thorium nitride fluoride (R3̄m)
functional: DFT-PBEsol
volume of the unit cell (hexagonal axes): 276.0 Å³
number of atoms in the cell: 18

Cd2AlIn3S8 (R-3m)
functional: DFT (r2SCAN)
volume of the unit cell (hexagonal axes): 935.9 Å³
number of atoms in the cell: 42
volume per atom: 22.28 Å³

Mg₂In₄Bi₃ (P1̄)
functional: r2SCAN+rVV10
volume of the unit cell: 250.0 Å³
number of atoms in the cell: 9

Mn₄FeGa (C2/m)
functional: DFT-PBEsol
remark: doubtful
volume of the unit cell: 135.9 Å³
number of formula units Z: 2